Calculated properties

GGA-PBEsol run on Hf2Zr4Si3 (Amm2) finished: unit cell volume = 341.8 Å³, number of atoms in the cell = 18, volume per atom = 18.99 Å³
r2SCAN meta-GGA run on Rh4Cu3Sb (I4/mmm) finished: cell volume V (Z = 2) = 218.4 Å³
PET-MAD-S 1.6 (machine-learned potential) run on PdPt7GeSi7 (P1) finished: cell volume (Z = 1) = 244.1 Å³
PET-MAD-S 1.6 (machine-learned potential) run on Hf2TaB6 (P6/mmm) finished: cell volume = 86.22 Å³, number of atoms in the cell = 9, volume per atom = 9.580 Å³
r2SCAN meta-GGA run on AuIn (P63/mmc) finished: cell volume (Z = 2) = 89.49 Å³, volume per atom = 22.37 Å³
r²SCAN+rVV10 run on LiNiCuZnSb2 (I2_12_12_1) finished: cell volume V (24 atoms) = 424.8 Å³
DFT-LDA run on W2Se3Te (P3m1) finished: unit cell volume (6 atoms) = 124.2 Å³, volume per atom = 20.71 Å³
HSE06 hybrid DFT run on SrPdAl3 (I4mm) finished: unit-cell volume = 209.4 Å³, number of formula units Z = 2